[DFT (r2SCAN)] chromium germanide Cr₅Ge₃ (I4/mcm, tetragonal), (110) surface, terminated by 2 Ge over Cr₂Ge and, on the other side, terminated by Cr₂Ge over 2 Cr: mean surface energy = 1.23 J/m², mean tensile surface stress averaged over directions = 2.1 N/m
[DFT (r2SCAN)] NbPt₂Zn intermetallic (P4/mmm, tetragonal), (100) surface, terminated by 2 Pt over NbZn and, on the other side, terminated by NbZn over 2 Pt: mean surface energy = 2.43 J/m², mean tensile surface stress averaged over directions = 2.4 N/m